At the HSE06 hybrid DFT level, an interstitial Fe atom (Feᵢ) in amorphous SiN (atomic ratio Si:N = 42.9:57.1) (site-averaged) (remark: this method failed its lab check in oxides; a learned potential made the glass) shows an effective Hubbard correlation energy U of the defect in the +2 charge state of 2.40 eV and an effective Hubbard correlation energy U of the defect in the +1 charge state of 0.90 eV.
At the HSE06 hybrid DFT level, a C dopant on a Sc site (C_Sc) in amorphous O-Sc (40 at.% Sc, balance O) (site-averaged) (remark: this method failed its lab check; a learned potential made the glass) shows an effective Hubbard correlation energy U of the defect in the 0 charge state of -1.32 eV.